Calculated properties

Q: What does r2SCAN+U give for triclinic Mg₂Mn₃O₇ (magnesium manganese oxide) in P1̄?
A: The elastic tensor component C11 is 231 GPa, the elastic tensor component C12 is 119 GPa, the elastic tensor component C13 is 83.5 GPa, the elastic tensor component C22 is 157 GPa, the elastic tensor component C23 is 152 GPa and the elastic tensor component C33 is 190 GPa.

Task: estimate the r2SCAN+rVV10 result for Si-Zr-Mg-O-N glass (cation ratio Si:Zr:Mg = 57:22:21, N/(N+O) = 0.05) (remark: a learned potential made the glass).
Answer: harmonic phonon specific heat at 100 K 0.232 J/(g K), harmonic phonon specific heat at 150 K 0.370 J/(g K), harmonic phonon specific heat at 200 K 0.483 J/(g K), harmonic phonon specific heat at 250 K 0.574 J/(g K), harmonic phonon specific heat at 300 K 0.646 J/(g K) and harmonic phonon specific heat at 400 K 0.751 J/(g K)

Task: estimate the r2SCAN with HSE06 band edges result for N on O's site in wolframite-type MgWO4 in P2/c (site 4g at 0.28 0.39 0.06) (remark: further charges may be stable).
Answer: (3+/+) defect level above the top of the valence band 1.47 eV, (3+/+) defect level below the bottom of the conduction band 3.38 eV, (+/0) defect level above the top of the valence band 1.58 eV, (+/0) defect level below the bottom of the conduction band 3.26 eV, (0/-) defect level above the top of the valence band 2.22 eV and (0/-) defect level below the bottom of the conduction band 2.62 eV

Task: estimate the r2SCAN+rVV10 result for RbKSnS3 in P-1.
Answer: formation energy from the elements -1.11 eV per atom